First-principles data

## ScPd3 on AlGaN2(0001)
r2SCAN with HSE06 band edges results
remark: this method failed its lab check
electron injection barrier: 2.06 eV
hole injection barrier: 2.12 eV